* rhombohedral Hg4SSe3 (space group R3m, rhombohedral): DFT-PBEsol (remark: without LO-TO splitting) highest zone-center phonon frequency 246 cm⁻¹
* orthorhombic Sc3P (space group Pnma, orthorhombic): DFT-r2SCAN (remark: without LO-TO splitting) highest zone-center phonon frequency 332 cm⁻¹
* rhombohedral Sc4RhAu2Ga (space group R-3m, rhombohedral): MACE-MPA-0 (machine-learned potential) (remark: without LO-TO splitting) highest zone-center phonon frequency 202 cm⁻¹
* trigonal Rb2KI3 (space group P-3m1, trigonal): DFT-r2SCAN (remark: without LO-TO splitting) highest zone-center phonon frequency 118 cm⁻¹
* rhombohedral Mg3BeS2Se2 (space group R3m, rhombohedral): r²SCAN+D3(BJ) (remark: without LO-TO splitting) highest zone-center phonon frequency 610 cm⁻¹
* tetragonal Nb7Pt (space group P4/mmm, tetragonal): DFT-HSE06 (remark: without LO-TO splitting) highest zone-center phonon frequency 250 cm⁻¹
* tetragonal Hf2NbGa (space group P4/mmm, tetragonal): PET-MAD-S 1.6 (machine-learned potential) (remark: without LO-TO splitting) highest zone-center phonon frequency 194 cm⁻¹
* monoclinic Mg3La3AlGa2Si3 (space group C2, monoclinic): DFT-PBEsol (remark: without LO-TO splitting) highest zone-center phonon frequency 352 cm⁻¹
* tetragonal PbZnS2 (space group P4/mmm, tetragonal): MACE-MPA-0 (machine-learned potential) (remark: without LO-TO splitting) highest zone-center phonon frequency 216 cm⁻¹
* monoclinic ZrSe2 (zirconium(IV) selenide) (space group P21/m, monoclinic): DFT-r2SCAN (remark: without LO-TO splitting) highest zone-center phonon frequency 238 cm⁻¹
* tetragonal Pd5Au4Bi (space group P4/mmm, tetragonal): DFT-PBEsol (remark: without LO-TO splitting) highest zone-center phonon frequency 172 cm⁻¹
* L21 NbRu2Al, +0.8% [001] uniaxial strain: SevenNet-0 (machine-learned potential) (remark: without LO-TO splitting) highest zone-center phonon frequency 261 cm⁻¹